Y2Au4ZnSi3 (P-4m2) | r2SCAN | unscreened plasma energy of the conduction electrons 4.89 eV | minimum unscreened plasma energy over polarizations 4.58 eV | lowest plasmon energy 15.11 eV | fraction of incident sunlight absorbed by an opaque specimen 43 % | luminous transmittance of a 10 nm thick film 27 % | width of the energy range where the principal components of Re ε differ in sign 0.00 eV
Ti2Co2PdAl5 (No. 127) | r2SCAN | unscreened plasma energy of the conduction electrons 3.05 eV | minimum unscreened plasma energy over polarizations 2.98 eV | lowest plasmon energy 17.06 eV | quasi-static Q_LSPR (−ε_1/ε_2) at 633 nm 0.11 | fraction of incident sunlight absorbed by an opaque specimen 42 % | luminous transmittance of a 10 nm thick film 25 %
PdPt2Ag (No. 166) | r2SCAN | unscreened plasma energy of the conduction electrons 6.42 eV | minimum unscreened plasma energy over polarizations 4.03 eV | quasi-static Q_LSPR (−ε_1/ε_2) at 633 nm 0.76 | fraction of incident sunlight absorbed by an opaque specimen 26 % | luminous transmittance of a 10 nm thick film 24 % | width of the energy range where the principal components of Re ε differ in sign 0.00 eV
Hf5Zn4Al (No. 123) | r2SCAN | unscreened plasma energy of the conduction electrons 2.84 eV | minimum unscreened plasma energy over polarizations 1.80 eV | lowest plasmon energy 16.29 eV | fraction of incident sunlight absorbed by an opaque specimen 44 % | luminous transmittance of a 10 nm thick film 18 % | width of the energy range where the principal components of Re ε differ in sign 0.00 eV
YRuSn3 (No. 107) | r2SCAN | unscreened plasma energy of the conduction electrons 3.62 eV | minimum unscreened plasma energy over polarizations 3.11 eV | lowest plasmon energy 14.67 eV | fraction of incident sunlight absorbed by an opaque specimen 44 % | luminous transmittance of a 10 nm thick film 21 % | width of the energy range where the principal components of Re ε differ in sign 0.00 eV
Ba4O3F (No. 221) | r2SCAN | unscreened plasma energy of the conduction electrons 3.45 eV | lowest plasmon energy 1.94 eV | optical transparency window width ΔE above the plasmon 2.34 eV | fraction of incident sunlight absorbed by an opaque specimen 54 % | luminous transmittance of a 10 nm thick film 98 % | mean interband ε″ (800–2500 nm) 1.6
PaSe5 (Cmcm) | r2SCAN+rVV10 | unscreened plasma energy of the conduction electrons 2.04 eV | minimum unscreened plasma energy over polarizations 0.11 eV | lowest plasmon energy 15.79 eV | interband threshold energy E_ib 0.41 eV | fraction of incident sunlight absorbed by an opaque specimen 67 % | luminous transmittance of a 10 nm thick film 51 %
YZrRu2 (No. 123) | r2SCAN | unscreened plasma energy of the conduction electrons 6.02 eV | minimum unscreened plasma energy over polarizations 5.88 eV | lowest plasmon energy 11.72 eV | fraction of incident sunlight absorbed by an opaque specimen 44 % | luminous transmittance of a 10 nm thick film 27 % | width of the energy range where the principal components of Re ε differ in sign 0.00 eV
Ca3In2Ge3 (No. 63) | r2SCAN | unscreened plasma energy of the conduction electrons 1.97 eV | minimum unscreened plasma energy over polarizations 1.68 eV | lowest plasmon energy 12.90 eV | fraction of incident sunlight absorbed by an opaque specimen 47 % | luminous transmittance of a 10 nm thick film 16 % | width of the energy range where the principal components of Re ε differ in sign 0.00 eV
V4GaAsN2 (No. 187) | r2SCAN | unscreened plasma energy of the conduction electrons 3.39 eV | minimum unscreened plasma energy over polarizations 2.58 eV | lowest plasmon energy 17.03 eV | quasi-static Q_LSPR (−ε_1/ε_2) at 633 nm 0.02 | fraction of incident sunlight absorbed by an opaque specimen 41 % | luminous transmittance of a 10 nm thick film 23 %
Y4Pd2O (P21/m) | r2SCAN | unscreened plasma energy of the conduction electrons 2.12 eV | minimum unscreened plasma energy over polarizations 1.69 eV | lowest plasmon energy 10.83 eV | quasi-static Q_LSPR (−ε_1/ε_2) at 633 nm 0.39 | fraction of incident sunlight absorbed by an opaque specimen 46 % | luminous transmittance of a 10 nm thick film 46 %
Ti2PdN (No. 63) | r2SCAN | unscreened plasma energy of the conduction electrons 3.61 eV | minimum unscreened plasma energy over polarizations 2.66 eV | lowest plasmon energy 12.60 eV | fraction of incident sunlight absorbed by an opaque specimen 42 % | luminous transmittance of a 10 nm thick film 21 % | width of the energy range where the principal components of Re ε differ in sign 0.00 eV
Mg8PdSi2 (No. 12) | r2SCAN | unscreened plasma energy of the conduction electrons 3.66 eV | minimum unscreened plasma energy over polarizations 3.14 eV | lowest plasmon energy 12.85 eV | quasi-static Q_LSPR (−ε_1/ε_2) at 633 nm 0.02 | fraction of incident sunlight absorbed by an opaque specimen 37 % | luminous transmittance of a 10 nm thick film 15 %
PtZn5 (C2/m) | r2SCAN | unscreened plasma energy of the conduction electrons 7.63 eV | minimum unscreened plasma energy over polarizations 7.20 eV | lowest plasmon energy 14.05 eV | quasi-static Q_LSPR (−ε_1/ε_2) at 633 nm 0.61 | fraction of incident sunlight absorbed by an opaque specimen 27 % | luminous transmittance of a 10 nm thick film 20 %
SrGa4Al3 (No. 123) | r2SCAN | unscreened plasma energy of the conduction electrons 6.03 eV | minimum unscreened plasma energy over polarizations 2.79 eV | lowest plasmon energy 13.21 eV | quasi-static Q_LSPR (−ε_1/ε_2) at 633 nm 0.26 | fraction of incident sunlight absorbed by an opaque specimen 30 % | luminous transmittance of a 10 nm thick film 17 %
Sc2MgPt4In (No. 123) | r2SCAN | unscreened plasma energy of the conduction electrons 6.30 eV | minimum unscreened plasma energy over polarizations 5.73 eV | lowest plasmon energy 11.93 eV | quasi-static Q_LSPR (−ε_1/ε_2) at 633 nm 1.5 | fraction of incident sunlight absorbed by an opaque specimen 30 % | luminous transmittance of a 10 nm thick film 53 %
Mg2Ir2Si (No. 71) | r2SCAN | unscreened plasma energy of the conduction electrons 5.71 eV | minimum unscreened plasma energy over polarizations 4.59 eV | lowest plasmon energy 19.12 eV | quasi-static Q_LSPR (−ε_1/ε_2) at 633 nm 0.25 | fraction of incident sunlight absorbed by an opaque specimen 44 % | luminous transmittance of a 10 nm thick film 42 %
CaFe2Si2 (I4/mmm) | r2SCAN | unscreened plasma energy of the conduction electrons 2.12 eV | lowest plasmon energy 16.81 eV | fraction of incident sunlight absorbed by an opaque specimen 48 % | luminous transmittance of a 10 nm thick film 27 % | mean interband ε″ (800–2500 nm) 30
PdPtAg (No. 156) | r2SCAN | unscreened plasma energy of the conduction electrons 6.48 eV | minimum unscreened plasma energy over polarizations 5.35 eV | lowest plasmon energy 23.86 eV | quasi-static Q_LSPR (−ε_1/ε_2) at 633 nm 0.78 | fraction of incident sunlight absorbed by an opaque specimen 28 % | luminous transmittance of a 10 nm thick film 27 %
Ni3RhSi2 (No. 26) | r2SCAN | unscreened plasma energy of the conduction electrons 3.00 eV | minimum unscreened plasma energy over polarizations 2.28 eV | lowest plasmon energy 19.66 eV | fraction of incident sunlight absorbed by an opaque specimen 46 % | luminous transmittance of a 10 nm thick film 26 % | width of the energy range where the principal components of Re ε differ in sign 0.00 eV
ScZr3Ru4 (No. 166) | r2SCAN | unscreened plasma energy of the conduction electrons 5.15 eV | lowest plasmon energy 11.56 eV | fraction of incident sunlight absorbed by an opaque specimen 46 % | luminous transmittance of a 10 nm thick film 23 % | width of the energy range where the principal components of Re ε differ in sign 0.00 eV | mean interband ε″ (800–2500 nm) 18
Sc3Rh2Pd (No. 123) | r2SCAN | unscreened plasma energy of the conduction electrons 4.99 eV | minimum unscreened plasma energy over polarizations 4.06 eV | lowest plasmon energy 11.08 eV | quasi-static Q_LSPR (−ε_1/ε_2) at 633 nm 0.47 | fraction of incident sunlight absorbed by an opaque specimen 40 % | luminous transmittance of a 10 nm thick film 47 %
TiNb5Mn6 (Immm) | r2SCAN | unscreened plasma energy of the conduction electrons 4.99 eV | minimum unscreened plasma energy over polarizations 4.73 eV | lowest plasmon energy 11.09 eV | fraction of incident sunlight absorbed by an opaque specimen 40 % | luminous transmittance of a 10 nm thick film 8 % | width of the energy range where the principal components of Re ε differ in sign 0.00 eV
Ba2RuPtP (No. 129) | r2SCAN+rVV10 | unscreened plasma energy of the conduction electrons 2.35 eV | minimum unscreened plasma energy over polarizations 1.16 eV | lowest plasmon energy 10.46 eV | fraction of incident sunlight absorbed by an opaque specimen 60 % | luminous transmittance of a 10 nm thick film 42 % | width of the energy range where the principal components of Re ε differ in sign 0.00 eV